Calculated properties

formula & space group & theory & formation energy relative to the convex hull [meV/atom] & energy of cohesion [eV/atom] & density of states at the Fermi level [per eV per atom] & Sommerfeld constant without mass enhancement [mJ/(mol K²)] & density [g/cm3] \\
\hline
Y3Zn2Ga9 & Immm & r²SCAN & 26 & 3.42 & 0.23 & 7.6 & 6.61 \\